HgPb2O2I2 [#12], at T = 300 K; r2SCAN+rVV10; κ-weighted median phonon group velocity for transport along the least conductive direction: 0.78 km/s; median relaxation time of heat-carrying phonons along the lowest-κ direction: 14 ps
NiTlRbBr6 [#149]; r2SCAN+U+rVV10 shifted to the HSE06 gap; long-wavelength limit of the optical refractive index n∞: 1.96; high-frequency dielectric constant: 3.83; refractive index n (λ = 589 nm): 2.08; Δn(λ → ∞): 0.083; birefringence (λ = 589 nm): 0.131; direct absorption onset at α = 1 μm⁻¹: 2.79 eV
NaSCN·2H2O [#15]; r2SCAN+rVV10; hull distance: 89 meV/atom; energy of cohesion: 4.00 eV/atom; mass density: 1.63 g/cm^3
Mn6HgS7 [#119]; r²SCAN; mass density: 3.903 g/cm^3; nearest-neighbor distance averaged over all atoms: 2.449 angstrom; unit-cell edge length a: 4.023 angstrom; c-axis length: 39.67 angstrom; mean distance between the sulfur site and the 4 closest atoms: 2.461 angstrom
Pt5FeTi4 [#123]; r²SCAN; lightness (L*): 75; a*: 1; CIELAB yellow-blue coordinate b*: 1; C*ab: 2
AlGaAu2Eu [#129]; r²SCAN; Drude plasma frequency: 3.88 eV; RMS Fermi velocity: 4.52 ×10⁵ m/s; ρ·λ: 15.6 ×10⁻¹⁶ Ω m²; smallest intraband plasma frequency: 2.64 eV; largest principal plasma frequency: 4.37 eV; ρλ product along the best axis: 12.5 ×10⁻¹⁶ Ω m²
monoclinic Pd5B2(100)/hexagonal GaN(11-20) stack; r2SCAN+rVV10 (remark: this method failed a lab check: work of separation); work of separation (WoS): 2.30 J m-2
BaGeSe2 [Pmc21], at 600 K; r2SCAN+rVV10; frequency at which the normalised accumulated lattice thermal conductivity reaches 50%: 41 cm-1; frequency at which the normalised accumulated lattice thermal conductivity reaches 90%: 94 cm-1